barium hexafluorotitanate (BaTiF6) (R-3m, rhombohedral) by r²SCAN => conventional cell volume (hexagonal axes, Z = 3) 343.2 Å³
Mg3SnV16O36 (I4) by r2SCAN+U => unit cell volume 1304 Å³, number of atoms in the cell 112
TiNb4Si3 (I4/mcm) by r²SCAN => volume of the unit cell (32 atoms) 506.6 Å³
Mo2Se2Ta3 (I4/mmm, tetragonal) by vdW-DF3-opt2 => unit-cell volume 254.4 Å³, number of formula units Z 2, volume per atom 18.17 Å³